{"formula": "yttrium aluminum chloride (YAl3Cl12)", "sg": "P3112, #151", "xc": "r2SCAN+rVV10", "energy of formation [eV/atom]": -2.03}
{"formula": "Sc-Cu-Ga compound Sc3CuGa5", "sg": "P-62m, #189", "xc": "r²SCAN", "energy of formation [eV/atom]": -0.63}
{"formula": "platinum telluride (Pt2Te3)", "sg": "R-3m, #166", "xc": "optB86b-vdW", "energy of formation [eV/atom]": -0.36}
{"formula": "SrBaAsCl", "sg": "R3m, #160", "xc": "PBEsol", "energy of formation [eV/atom]": -1.71}
{"formula": "V-Cu compound VCu3", "sg": "Pm-3m, #221", "xc": "MACE-MPA-0 (machine-learned potential)", "energy of formation [eV/atom]": 0.23}
{"formula": "sodium gold barium selenide (NaAuBaSe2)", "sg": "P2/c, #13", "xc": "PET-OMat-S (machine-learned potential)", "energy of formation [eV/atom]": -1.22}
{"formula": "Mn3Sb(PO4)4", "sg": "Pm", "xc": "r2SCAN+U", "energy of formation [eV/atom]": -2.23}
{"formula": "cobalt nickel silicide (CoNiSi2)", "sg": "Pmc21, #26", "xc": "MACE-MPA-0 (machine-learned potential)", "energy of formation [eV/atom]": -0.53}
{"formula": "GaClBr2", "sg": "P1, #1", "xc": "r2SCAN+D3(BJ)", "energy of formation [eV/atom]": -1.17}
{"formula": "lanthanum vanadium sulfide (LaVS4)", "sg": "P-1, #2", "xc": "r2SCAN+rVV10", "energy of formation [eV/atom]": -1.55}
{"formula": "strontium nickel germanide (SrNiGe3)", "sg": "I4mm, #107", "xc": "PBEsol", "energy of formation [eV/atom]": -0.53}
{"formula": "sodium manganese fluoride (Na2MnF6)", "sg": "P-31m, #162", "case": "FM state", "xc": "LDA", "remark": "doubtful: it includes the strain energy of another functional's geometry", "energy of formation [eV/atom]": -2.80}
{"formula": "rubidium silver copper iodide (RbAgCu2I4)", "sg": "I222, #23", "xc": "r2SCAN+rVV10", "energy of formation [eV/atom]": -0.53}
{"formula": "Cu0.9Ag0.1AlO2", "sg": "R-3m, #166", "case": "randomly mixed alloy", "xc": "r²SCAN", "energy of formation [eV/atom]": -2.27}
{"formula": "C38H32Cl4Si2", "sg": "P-1, #2", "xc": "r2SCAN+rVV10", "energy of formation [eV/atom]": -0.01}
{"formula": "RbBrCl4", "sg": "P-1, #2", "xc": "r2SCAN+rVV10", "energy of formation [eV/atom]": -0.90}